Computed values

tetragonal Ba2TiRuO6 in P4/mmm, No. 123 was studied in WC (remark: another spin order may be lower), where its total magnetic moment equals 0.75 μB per formula unit. orthorhombic MgCrPCl in Pmm2, No. 25 was studied in PBEsol (remark: another spin order may be lower), where its total magnetic moment equals 4.0 μB per formula unit. Within r²SCAN, cubic RaTe in Fm-3m, No. 225 is found to have a total magnetic moment of 0.00 μB per formula unit. ThAuAl in P-62m was studied in r2SCAN+rVV10, where its total magnetic moment equals 0.00 μB per formula unit. Within r²SCAN, tetragonal LiRhAs in P4/nmm, No. 129 is found to have a total magnetic moment of 0.00 μB per formula unit. Within RPBE, Heusler Co2TiSn in Fm-3m is found to have a total magnetic moment of 2.0 μB per formula unit. trigonal KNa2Cu2AgP2 in P-3m1, No. 164 was studied in r²SCAN, where its total magnetic moment equals 0.00 μB per formula unit. Within r2SCAN+D4, monoclinic NbSCl3 in P2/c, No. 13 is found to have a total magnetic moment of 0.00 μB per formula unit.